Compound & Space group & Case & Theory & Remark & Result \\
\hline
BaMgTe2O7 & Ama2 & S on O's site, site 8c at 0.01 0.14 0.69 & r2SCAN with HSE06 band edges & further charges may be stable & zero phonon line (hole capture at charge +1) 2.05 eV \\
Sc$_{5}$CN$_{4}$ & I4/m & - & DFT (r2SCAN) & - & density 4.17 g/cm³; energy above competing phases 100 meV/atom; cohesive energy 6.45 eV/atom; states at Fermi level 0.28 per eV per atom \\
NbNiSi & P6$_{3}$mc & - & DFT-PBEsol & - & elastic constant C33 275.6 GPa; elastic constant C44 104.6 GPa; Drude plasma energy (mean over directions) 2.434 eV; Drude plasma energy (in the basal plane) 1.729 eV; Drude plasma energy (along c) 3.434 eV; resistivity times mean free path, ρλ (mean over directions) 19.54 10⁻¹⁶ Ω m² \\
trigonal SrZn$_{2}$P$_{2}$(0001)/cubic magnesium germanide (111) stack & - & - & r2SCAN+rVV10 & - & work of separation 0.96 J/m²; shortest distance across 2.65 Å; interface dipole 1.00 eV \\
Ca$_{2}$ZrO$_{4}$ & Pbam & interstitial Ag & the study of a defect (r2SCAN, against HSE06's band edges) & - & defect's formation energy in mid-gap, under the growth that favours it 3.54 eV; interstitial's formation energy in mid-gap, from its element 3.54 eV \\
Na$_{4}$SrHg$_{3}$F$_{12}$ & Im-3 & - & DFT (r2SCAN) & - & field gradient's asymmetry (F) 0.21 \\
TlMn4O8 & C2/m & - & r2SCAN+U & - & magnetisation 0.77 T; spin polarisation at Fermi level 100 % \\
Li$_{6}$CeU$_{2}$N$_{6}$ & P-3 & - & hybrid DFT (HSE06) & - & calculated least direct gap 0.88 eV \\
Zr$_{2}$I$_{5}$F & Amm2 & - & rVV10 & - & formation energy -1.62 eV per atom \\
Zr$_{0.6}$Ta$_{0.4}$O$_{2.2}$ glass & - & - & r2SCAN+rVV10 & a learned potential made the glass & density 6.68 g/cm³ \\
LaFeNi$_{2}$ & R-3m & - & DFT (r2SCAN) & - & net magnetic moment 0.00 μB per atom \\
SrFe$_{2}$(P$_{2}$O$_{7}$)$_{2}$(1 1 2) & P-1 & O termination above a half layer of O and O & r2SCAN+U & - & filled surface states above valence top 1.08 eV; empty surface states below conduction bottom 0.39 eV; tensile surface stress averaged over directions 1.8 N/m \\
AlV$_{14}$N$_{15}$ & R-3m & - & DFT (r2SCAN) & - & net magnetic moment 0.00 μB per atom \\
SrAgSi3 & I4mm & +2.4% biaxial strain in the (110) plane, other dimensions held & DFT (r2SCAN) & - & lowest optical phonon at the zone centre (negative if imaginary) 89.88 cm⁻¹ \\
Heusler TiNi$_{2}$Sn & - & - & r2SCAN+rVV10 & - & density of states within about 0.2 eV of the Fermi level 0.608 states/eV per atom; mean Fermi velocity 3.374 10⁵ m/s \\
CoNi$_{2}$Cu$_{2}$ & P-3m1 & - & DFT (r2SCAN) & - & interband ε2 (0.5 eV) 61; interband ε2 (0.75 eV) 37; interband ε2 (1 eV) 34; interband ε2 (1.25 eV) 26; interband ε2 (1.5 eV) 23; interband ε2 (2 eV) 17 \\
hexagonal K$_{2}$MnF$_{6}$ & - & - & r2SCAN + SOC & - & orbital moments (spins along c, Mn) -0.017 μB \\
LaBi3 & Pm-3m & - & r2SCAN+rVV10 & - & electrons per atom (filled shells, La 5d) 2.1; electrons per atom (filled shells, La 4f) 0.2; band centre from the Fermi level (filled shells, La 4f) -1.12 eV; electrons per atom (filled shells, Bi 6s) 1.8; band centre from the Fermi level (filled shells, Bi 6s) -10.92 eV; electrons per atom (filled shells, Bi 6p) 3.2 \\
cubic iron rhodium (110) on top of tetragonal xenon difluoride (101) & - & - & r2SCAN+rVV10 with HSE06 band edges & this method failed a lab check: a barrier's change between two metals on one substrate & electron barrier 2.96 eV; hole barrier 0.919 eV \\
Zr$_{6}$MnAg & I4/mmm & - & DFT (r2SCAN) & - & mean Bader basin volume (Zr) 20.8 Å³; mean Bader basin volume (Mn) 21.1 Å³; mean Bader basin volume (Ag) 23.7 Å³ \\
YTa$_{2}$Fe$_{2}$ & I4/mmm & - & DFT (r2SCAN) & - & mean Bader charge (Y) 1.66 e; mean Bader charge (Ta) 0.49 e; mean Bader charge (Fe) -1.32 e \\
Tl$_{2}$BiAuCl$_{6}$ & P1 & - & r2SCAN+rVV10 & - & volume 29.0 Å³ per atom \\
Fe$_{3}$Co$_{4}$Si & I4/mmm & - & PBEsol+DMFT & - & largest lasting moment of a d shell in the paramagnet 2.480 μB; largest instantaneous moment of a d shell 2.718 μB \\
AuTe2Se & C2/m & - & r2SCAN+rVV10 & - & states at Fermi level with spin-orbit coupling 0.49 per eV per atom \\